Calculated properties

## L12 NbZn3 (Pm-3m, cubic)
r²SCAN results
cell volume V (4 atoms): 59.47 Å³
volume per atom: 14.87 Å³